We ran r²SCAN on FeCo5Ga2 (space group I4/mmm) and found that its density is 8.78 g/cm³, its energy above competing phases is 39 meV/atom, its cohesive energy is 4.36 eV/atom and its states at Fermi level is 0.36 per eV per atom. When TmSb (space group Pm-3m, No. 221) is calculated with r2SCAN+rVV10, the states at the Fermi level per eV per atom of its element (Tm 5d) is 0.47, the states at the Fermi level per eV per atom of its element (Sb 5s) is 0.011 and the states at the Fermi level per eV per atom of its element (Sb 5p) is 0.34. When LiIn₂S₃Br (space group R-3m, No. 166) is calculated with r²SCAN, the electron density of states mass is 0.44 m_e, the effective density of conduction states at 300 K is 7.3e+18 per cm³, the distance to the next conduction band is 0.19 eV, the hole mass is 2.1 m_e, the hole density of states mass is 3.0 m_e and the effective density of valence states at 300 K is 1.3e+20 per cm³. We ran r2SCAN+D3(BJ) on β-GaSe (space group P63/mmc) (-1.5% uniaxial strain along [1-100]) and found that its lowest optical phonon at the zone centre (negative if imaginary) is 17.40 cm⁻¹. We ran r2SCAN+U on MnP₂O₇ (space group P2₁, No. 4) (at 600 K) and found that its frequency below which heat is carried in 100 nm grains (50%) is 95 cm-1 and its frequency below which heat is carried in 100 nm grains (90%) is 345 cm-1. When ZnIrTaO₆ (space group P4₂nm, No. 102) (at 600 K) is calculated with r²SCAN, the lattice thermal conductivity is 2.9 W/(m K), the isotopically pure lattice thermal conductivity is 2.9 W/(m K), the lattice thermal conductivity in 100 nm grains is 2.4 W/(m K), the lattice thermal diffusivity is 0.83 mm²/s, the isochoric heat capacity is 3.44 MJ/(m³ K) and the heat capacity weighted anharmonic linewidth percent of frequency is 5.5. When CrSnTe₃ (space group P2₁/m, No. 11) is calculated with r2SCAN+rVV10, the shear modulus is 15.1 GPa, the Young's modulus is 39.3 GPa, the Poisson ratio is 0.30, the density is 6.33 g/cm³, the hydrostatic bulk modulus is 31.1 GPa and the universal anisotropy index is 1.8. We ran r²SCAN on the (10-10) surface of Nb₂Fe₃Co (space group P6₃/mmc, No. 194) and found that its adsorption energy of whole H2O in r2SCAN is -0.84 eV. We ran r²SCAN on Sn substituting for Si at the WSi₂(110)/Si(111) interface (0.49×10¹⁴ per cm²) (remark: an idealized interface; this method failed its lab check) and found that its shift of the electron barrier (doped less clean) is -0.03 eV. When Mg₃Cu₂Pb (space group P4/mmm, No. 123) is calculated with GGA-PBEsol, the lowest optical phonon at the zone centre (negative if imaginary) is 45.27 cm⁻¹. We ran r²SCAN on ThCo₂Sn₂ (space group P4/nmm, No. 129) and found that its states at Fermi level with spin-orbit coupling is 0.57 per eV per atom. We ran GGA-PBEsol on Ru₂NiSn (space group P4/mmm, No. 123) and found that its lowest optical phonon at the zone centre (negative if imaginary) is 59.32 cm⁻¹. When C₁₃H₁₀BrNO (space group P2₁, No. 4) is calculated with r2SCAN+rVV10, the mean Bader basin volume (C) is 10.2 Å³, the mean Bader basin volume (H) is 5.9 Å³, the mean Bader basin volume (O) is 16.8 Å³, the mean Bader basin volume (N) is 15.1 Å³ and the mean Bader basin volume (Br) is 35.2 Å³. When the (011) surface of DyTaN₂ (space group Pnma, No. 62) is calculated with r²SCAN, the surface energy is 2.0 J/m². We ran r2SCAN+rVV10 on SrPb₂Br₆ (space group C2/m, No. 12) and found that its field gradient Vzz (Sr) is 3.65 ×10²¹ V/m², its field gradient's asymmetry (Sr) is 0.39, its quadrupole coupling size (Sr) is 26.9 MHz, its highest NQR line (Sr) is 4.42 MHz, its field gradient Vzz (Pb) is 4.03 ×10²¹ V/m² and its field gradient's asymmetry (Pb) is 0.39. We ran r2SCAN with HSE06 band edges on interstitial vanadium in tetragonal scheelite BiVO₄ (space group I4₁/a, No. 88) (remark: further charges may be stable) and found that its zero phonon line (electron capture at charge +5) is 1.87 eV, its relaxation energy (electron capture at charge +5) is 0.59 eV, its mean phonon energy (electron capture at charge +5) is 58 meV, its emission peak if radiative (electron capture at charge +5) is 1.28 eV and its emission width at 300 K (electron capture at charge +5) is 0.49 eV. We ran r2SCAN+rVV10 on KCrP₂Se₃S₄ (space group C2, No. 5) and found that its magnetic moment is 0.0 μB per atom. When nitrogen incorporated on the oxygen sublattice (N_{O}) in BiTa₇O₁₉ (space group P-6c2, No. 188) (site 12l at 0.1 0.38 0.06) is calculated with HSE (remark: further charges may be stable), the transition level above valence band (+3/+2) is 1.22 eV, the transition level below conduction band (+3/+2) is 3.20 eV, the transition level above valence band (+2/-1) is 1.80 eV and the transition level below conduction band (+2/-1) is 2.61 eV. We ran r2SCAN+rVV10 on HfB₁₂ (110)/RuAl (110) and found that its work of separation is 5.31 J/m², its shortest distance across is 2.08 Å and its contact potential is 0.312 eV. When Co₂Ni₅Cu₂ (space group C2/m, No. 12) is calculated with r2SCAN + SOC, the spin magnetisation is 0.83 T. We ran DD-PBE0 on LuWN₃ (space group Pm, No. 6) and found that its calculated band gap is 1.4 eV. When SrCa₂Ag₂Sn₂ (space group R-3m, No. 166) is calculated with r²SCAN, the absorption of a small sphere in water (400 to 700 nm) is 13 μm²/μm³ and the absorption of a small sphere in water (700 to 1350 nm) is 2.1 μm²/μm³. When Ca₂ZnSbAs (space group P2₁/m, No. 11) is calculated with r2SCAN+rVV10, the electrons per atom (filled shells, As 4s) is 1.8, the band centre from the valence band top (filled shells, As 4s) is -10.51 eV, the electrons per atom (filled shells, As 4p) is 4.9 and the band centre from the valence band top (filled shells, As 4p) is -2.07 eV. When CrMo7Te16 (space group P-6m2) is calculated with r2SCAN+rVV10 (remark: the magnetic order is undecided), the magnetic moment is 0.0 μB per atom.